First-principles data

V2O4F (Pmmn) by r2SCAN → density 3.50 g/cm³, energy above competing phases 49 meV/atom, cohesive energy 5.70 eV/atom, states at Fermi level 0.20 per eV per atom
Rh3YB2 (P6/mmm) by PBE → density 8.75 g/cm³, energy above competing phases -5 meV/atom, cohesive energy 6.36 eV/atom, states at Fermi level 0.38 per eV per atom
Fe2MnTeSe3 (P1) by r2SCAN → density 4.82 g/cm³, energy above competing phases 94 meV/atom, cohesive energy 3.61 eV/atom
Fe2Ba4Te4Br5 (I4/m) by r2SCAN+rVV10 → density 5.03 g/cm³, energy above competing phases 78 meV/atom, cohesive energy 4.07 eV/atom
Pd2LiB (R-3m) by r2SCAN → density 6.95 g/cm³, energy above competing phases 158 meV/atom, cohesive energy 4.23 eV/atom, states at Fermi level 0.20 per eV per atom
Ti2HfC2 (C2/m) by r2SCAN → density 7.56 g/cm³, cohesive energy 7.07 eV/atom, states at Fermi level 0.387 per eV per atom
HfMg2O4 (Fd-3m) by r2SCAN → density 6.07 g/cm³, energy above competing phases 78 meV/atom, cohesive energy 6.27 eV/atom
K2BaCu3As3 (R-3c) by r2SCAN+rVV10 → density 4.81 g/cm³, energy above competing phases 42 meV/atom, cohesive energy 3.38 eV/atom, states at Fermi level 0.32 per eV per atom
Mn2Rb3Ge2O8 (P1) by PBE → density 3.84 g/cm³, energy above competing phases 52 meV/atom, cohesive energy 4.46 eV/atom
CuLu2Se3Br (P3m1) by r2SCAN+rVV10 → density 7.02 g/cm³, energy above competing phases 66 meV/atom, cohesive energy 4.88 eV/atom
copper gallium ditelluride (C222) by r2SCAN → density 5.90 g/cm³, cohesive energy 3.16 eV/atom; vs measured: CuGaTe2 (I-42d): cohesive energy = 3.239 eV per atom (heat of atomization); CuGaTe2 (chalcopyrite, I-42d): density = 5.99 g/cm³
AuLiI2 (I-42m) by r2SCAN+rVV10 → density 5.77 g/cm³, cohesive energy 2.75 eV/atom
Sn3Hf5Mg2B6 (R3m) by r2SCAN → density 9.04 g/cm³, energy above competing phases 86 meV/atom, cohesive energy 5.80 eV/atom, states at Fermi level 0.20 per eV per atom
Y(OH)Se·H2O (Pma2) by r2SCAN+rVV10 → density 4.12 g/cm³, energy above competing phases 24 meV/atom, cohesive energy 4.51 eV/atom
FrPbI3 (Pnma) by r2SCAN+rVV10 → density 5.63 g/cm³, energy above competing phases 24 meV/atom
calcium metaborate (Ama2) by PBE → density 3.22 g/cm³, energy above competing phases 68 meV/atom, cohesive energy 6.49 eV/atom; vs measured: CaB2O4 (calciborite, Pccn): density = 2.885 g/cm³ (X-ray density)
wolframite-type magnesium tungsten oxide by r2SCAN → density 6.89 g/cm³, energy above competing phases -99 meV/atom, cohesive energy 6.16 eV/atom; vs measured: density = 6.89 g/cm³
Sb2O3 (Pnma) by PBE → density 4.71 g/cm³, energy above competing phases 4 meV/atom, cohesive energy 4.23 eV/atom; vs measured: Sb2O3 (phase not stated): cohesive energy = 4.14 eV per atom (heats of formation); Sb2O3 (valentinite, Pccn): density = 5.79 g/cm³
NiMgYbH4 (P213) by r2SCAN → density 5.99 g/cm³, energy above competing phases 24 meV/atom, cohesive energy 2.99 eV/atom
AlSc (Cmcm) by r2SCAN → density 2.97 g/cm³, energy above competing phases 39 meV/atom, cohesive energy 4.25 eV/atom, states at Fermi level 0.64 per eV per atom
Suzuki-type CdNa6Cl8 by r2SCAN → density 2.52 g/cm³, energy above competing phases -6 meV/atom, cohesive energy 3.15 eV/atom
NaMn(CN)3 (R-3) by r2SCAN → density 2.24 g/cm³, energy above competing phases 210 meV/atom, cohesive energy 5.31 eV/atom
TiW2Ni2Ir5 (Amm2) by r2SCAN → density 17.79 g/cm³, cohesive energy 6.93 eV/atom, states at Fermi level 0.63 per eV per atom
lithium orthothiosilicate (P42/nmc) by r2SCAN → density 1.76 g/cm³, energy above competing phases -36 meV/atom, cohesive energy 3.88 eV/atom; vs measured: Li4SiS4 (orthorhombic, Pnma): density = 1.864 g/cm³ (calculated from X-ray cell)
RhMg2Ge2 (P4/mbm) by r2SCAN → density 5.79 g/cm³, cohesive energy 3.75 eV/atom, states at Fermi level 0.18 per eV per atom
Mn2NiCl6 (P-1) by r2SCAN+U+rVV10 → density 3.34 g/cm³, energy above competing phases 38 meV/atom
cesium aluminum chloride (I41/a) by r2SCAN+rVV10 → density 2.57 g/cm³, energy above competing phases 28 meV/atom, cohesive energy 3.74 eV/atom
orthorhombic copper metagermanate (Pmma) by rev-vdW-DF2 → density 4.96 g/cm³, energy above competing phases 68 meV/atom; vs measured: density = 5.11 g/cm³
Ni2KTeS (I4mm) by r2SCAN → density 5.04 g/cm³, energy above competing phases 26 meV/atom, cohesive energy 3.69 eV/atom, states at Fermi level 0.40 per eV per atom
VNa2RbO4 (I-42m) by r2SCAN → density 3.27 g/cm³, energy above competing phases 8 meV/atom, cohesive energy 4.72 eV/atom
Lu2I2BrCl3 (C2) by r2SCAN+rVV10 → density 3.71 g/cm³, energy above competing phases 50 meV/atom, cohesive energy 4.30 eV/atom
Na3Bi3O8 (Pm) by r2SCAN → density 6.89 g/cm³, energy above competing phases 23 meV/atom, cohesive energy 3.67 eV/atom